DFT results

orthorhombic CrWN$_2$ [Amm2, no. 38] / r2SCAN with spin–orbit coupling / orbital moment μ$_L$ of W for spins parallel to the c axis -0.002 μB / orbital moment μ$_L$ of W for b-axis magnetisation -0.004 μB
Sc2FeNiC [P4/mmm] / r2SCAN with spin–orbit coupling / orbital moment μ$_L$ of Ni for spins parallel to the c axis 0.046 μB / orbital moment per Ni atom (M ∥ a) 0.037 μB
tetragonal CrPt$_6$Ag [P4/mmm, no. 123] / r2SCAN with spin–orbit coupling / orbital moment per Cr atom (M ∥ a) 0.128 μB
tetragonal Zr$_3$Co$_2$Zn [P4/mmm, no. 123] / r2SCAN with spin–orbit coupling / orbital moment μ$_L$ of Co for spins parallel to the c axis 0.053 μB / orbital moment per Co atom (M ∥ a) 0.053 μB